Simulation summary

monoclinic CaH4Mg in P2_1/m
functional: PBE
cell volume V: 128.7 Å³
number of atoms in the cell: 12

tetragonal F6K2NaNb in I4/m
functional: r2SCAN
cell volume V (Z = 2): 306.4 Å³
volume per atom: 15.32 Å³

CsTaF6 in R-3m
functional: HSE06
cell volume V (hexagonal axes, 24 atoms): 492.6 Å³

Eu3In2P4 in Pnnm
functional: r²SCAN+D4
cell volume V: 448.7 Å³
number of formula units Z: 2
volume per atom: 24.93 Å³

orthorhombic KMgAsO4·6H2O in Pmn2_1
functional: r²SCAN+rVV10
cell volume V (50 atoms): 481.0 Å³

hexagonal AsMnRh in P-62m
functional: r2SCAN
cell volume V: 135.1 Å³
number of formula units Z: 3

rhombohedral Mn3MoO6 in R-3m
functional: r²SCAN+U
cell volume V (hexagonal axes): 948.0 Å³
number of atoms in the cell: 60

monoclinic C3H9BF3P in P2_1/m
functional: r²SCAN+rVV10
cell volume V (Z = 2): 304.0 Å³

tetragonal KLiO in P4/nmm
functional: HSE06
cell volume V: 79.26 Å³
number of atoms in the cell: 6

D022 Al3Ta
functional: HSE06
cell volume V (8 atoms): 125.0 Å³

α-LiUO2(AsO4) in P-1
functional: r2SCAN
cell volume V: 504.0 Å³
number of atoms in the cell: 36

triclinic CGeSi6Sn4 in P1
functional: SevenNet-0 (machine-learned potential)
cell volume V (12 atoms): 271.4 Å³

CsCl-type SrTe in Pm-3m
functional: AFQMC
cell volume V (2 atoms): 66.29 Å³

orthorhombic CrGaO4V in Imma
functional: r²SCAN+U
cell volume V: 290.1 Å³
number of atoms in the cell: 28

orthorhombic Pb3Si5 in Pmm2
functional: optB88-vdW
cell volume V (Z = 1): 221.1 Å³

monoclinic Mo2Nb5Ti5 in C2/m
functional: r2SCAN
cell volume V: 412.3 Å³
number of atoms in the cell: 24
volume per atom: 17.18 Å³

orthorhombic FeO6Pt2Sc in Cccm
functional: r²SCAN+U
cell volume V: 452.0 Å³
number of formula units Z: 4

Al2NP in Pmn21
functional: TPSS
cell volume V: 117.9 Å³
number of atoms in the cell: 8
volume per atom: 14.74 Å³

Ba2CuNiO4 in C2/m
functional: PBEsol
cell volume V (Z = 2): 247.8 Å³
volume per atom: 15.49 Å³

orthorhombic Ba2MgS3 in Pnma
functional: r2SCAN
cell volume V (Z = 4): 671.3 Å³

trigonal Ag4ClI3 in P3m1
functional: LDA
cell volume V: 223.5 Å³
number of atoms in the cell: 8

orthorhombic BNi3 in Pnma
functional: PET-OMat-S (machine-learned potential)
cell volume V: 150.1 Å³
number of atoms in the cell: 16

trigonal Al3As4In3N2 in P3m1
functional: MACE-MPA-0 (machine-learned potential)
cell volume V: 259.4 Å³
number of formula units Z: 1

trigonal CsS4ScZn2 in P-3m1
functional: r²SCAN+rVV10
cell volume V: 179.8 Å³
number of atoms in the cell: 8